{"compound": "triclinic C8H12Cl4N4S2Zn", "space_group": "P-1", "method": "HSE06", "theoretical Eg^dir [eV]": 4.29, "theoretical Eg (with SOC) [eV]": 4.09}
{"compound": "rhombohedral Cu2MgSn3S8", "space_group": "R-3m", "method": "HSE06", "theoretical Eg^dir [eV]": 1.54, "theoretical Eg (with SOC) [eV]": 1.44, "experiment": "Cu2MgSn3S8 (cubic, Fd-3m): band gap = 1.65 eV (powder)"}
{"compound": "orthorhombic BiSeCl", "space_group": "Pnma", "method": "HSE06", "theoretical Eg^dir [eV]": 2.54, "theoretical Eg (with SOC) [eV]": 1.83, "theoretical Eg^dir (with SOC) [eV]": 1.83}
{"compound": "monoclinic Na2PmHoS4", "space_group": "P2/m", "method": "r2SCAN", "remark": "4f levels left out", "theoretical Eg^dir [eV]": 2.59}
{"compound": "Ca2Nb2O7", "space_group": "P-1", "method": "HSE06", "theoretical Eg^dir [eV]": 5.77, "theoretical Eg (with SOC) [eV]": 5.73, "experiment": "Ca2Nb2O7 (phase not stated): band gap = 4.3 eV (powder)"}
{"compound": "hexagonal CsRbGd2S4", "space_group": "P-6m2", "method": "HSE06", "theoretical Eg^dir [eV]": 3.19}
{"compound": "trigonal Rb3Ac(AsO4)2", "space_group": "P-3m1", "method": "HSE06", "theoretical Eg^dir [eV]": 5.48, "theoretical Eg (with SOC) [eV]": 5.43, "theoretical Eg^dir (with SOC) [eV]": 5.43}
{"compound": "tetragonal Ag2TiSiO5", "space_group": "P4/nmm", "method": "HSE06", "theoretical Eg^dir [eV]": 3.04, "theoretical Eg (with SOC) [eV]": 3.03}
{"compound": "tetragonal CsBaPaS4", "space_group": "I4mm", "method": "HSE06", "theoretical Eg^dir [eV]": 2.59, "theoretical Eg (with SOC) [eV]": 2.12, "theoretical Eg^dir (with SOC) [eV]": 2.39}
{"compound": "CaCr2O7", "space_group": "P21", "method": "r2SCAN", "theoretical Eg^dir [eV]": 3.05}
{"compound": "beta-As2Te3", "space_group": "R-3m", "method": "HSE06+D3", "theoretical Eg^dir [eV]": 0.28, "density [g/cm³]": 6.82, "decomposition energy (negative if stable) [meV atom⁻¹]": 10, "experiment": "As2Te3 (monoclinic, C2/m): band gap = 1.0 eV (0 K), density = 6.25 g/cm³"}
{"compound": "monoclinic C9H19BN4O5", "space_group": "Cc", "method": "HSE06", "theoretical Eg^dir [eV]": 5.83, "theoretical Eg (with SOC) [eV]": 5.80}
{"compound": "monoclinic Ba2CeAg2Se5", "space_group": "C2/m", "method": "HSE06", "theoretical Eg^dir [eV]": 1.48, "theoretical Eg (with SOC) [eV]": 1.09, "theoretical Eg^dir (with SOC) [eV]": 1.35}
{"compound": "monoclinic Cs3InV2Cl9", "space_group": "C2/m", "method": "HSE06", "theoretical Eg^dir [eV]": 0.94}
{"compound": "CuSeO4", "space_group": "C2221", "method": "HSE06", "theoretical Eg^dir [eV]": 3.88}
{"compound": "Ag2AlBSe4", "space_group": "I-4", "method": "HSE06", "theoretical Eg^dir [eV]": 2.45}